Computed values

C$_{12}$H$_{12}$BN$_8$Tl (space group P-1, No. 2) was studied in r2SCAN meta-GGA, where its r2SCAN band gap before spin-orbit correction equals 4.47 eV. Within r2SCAN meta-GGA, AgAsS$_3$ (space group Pnma, No. 62) is found to have a r2SCAN band gap before spin-orbit correction of 1.38 eV. Ca$_2$ZnAsP (space group P2$_1$/m, No. 11) was studied in r2SCAN meta-GGA, where its r2SCAN band gap before spin-orbit correction equals 0.79 eV. Na$_3$Sc$_3$TiS$_8$ (space group R-3m, No. 166) was studied in r2SCAN meta-GGA, where its r2SCAN band gap before spin-orbit correction equals 1.28 eV. Na$_5$Li$_3$Ti$_5$O$_{14}$ (space group P1, No. 1) was studied in r2SCAN meta-GGA, where its r2SCAN band gap before spin-orbit correction equals 3.68 eV. C$_{16}$H$_{11}$Cl$_4$CsO$_6$ (space group P-1, No. 2) was studied in r2SCAN meta-GGA, where its r2SCAN band gap before spin-orbit correction equals 3.71 eV. Within r2SCAN meta-GGA, SrCu$_2$F$_8$ (space group I-4, No. 82) is found to have a r2SCAN band gap before spin-orbit correction of 1.86 eV. Within r2SCAN meta-GGA, Ge$_2$ON$_2$ (space group Cmc2$_1$, No. 36) is found to have a r2SCAN band gap before spin-orbit correction of 3.39 eV. KCaBr$_3$ (space group Cmcm, No. 63) was studied in r2SCAN meta-GGA, where its r2SCAN band gap before spin-orbit correction equals 5.07 eV. RbCu3Se2 (space group P-3m1) was studied in r2SCAN meta-GGA, where its r2SCAN band gap before spin-orbit correction equals 1.41 eV. Within r2SCAN meta-GGA, Mg$_5$O(OH)$_8$ (space group P-3m1, No. 164) is found to have a r2SCAN band gap before spin-orbit correction of 4.80 eV. NaHgAsO$_4$ (space group Cmcm, No. 63) was studied in r2SCAN meta-GGA, where its r2SCAN band gap before spin-orbit correction equals 1.91 eV. Within r2SCAN meta-GGA, CsRbZn$_2$As$_2$ (space group P-3m1, No. 164) is found to have a r2SCAN band gap before spin-orbit correction of 0.81 eV. Within r2SCAN meta-GGA, CsTiSbO$_4$ (space group P2$_1$/m, No. 11) is found to have a r2SCAN band gap before spin-orbit correction of 3.60 eV. CdRh2O4 (space group Fd-3m) was studied in r2SCAN meta-GGA, where its r2SCAN band gap before spin-orbit correction equals 1.26 eV. Within r2SCAN meta-GGA, Tl4InCl5 (space group I4) is found to have a r2SCAN band gap before spin-orbit correction of 2.45 eV. Within r2SCAN meta-GGA, NaNb$_6$O$_{15}$F (space group Amm2, No. 38) is found to have a r2SCAN band gap before spin-orbit correction of 2.08 eV. NaCuZrSe$_2$S (space group Cmcm, No. 63) was studied in r2SCAN meta-GGA, where its r2SCAN band gap before spin-orbit correction equals 0.53 eV. Within r2SCAN meta-GGA, La$_3$BiS$_6$ (space group Cmc2$_1$, No. 36) is found to have a r2SCAN band gap before spin-orbit correction of 1.84 eV. Within r2SCAN meta-GGA, monoclinic Li$_2$SnO$_3$ (space group C2/c, No. 15) is found to have a r2SCAN band gap before spin-orbit correction of 4.12 eV. AgH$_3$F$_4$ (space group R-3c, No. 167) was studied in r2SCAN meta-GGA, where its r2SCAN band gap before spin-orbit correction equals 3.12 eV.